First-principles data

With MS2, we obtain for Ca2PdAu in Fm-3m, cubic a unit cell volume (Z = 4) of 362.7 Å³.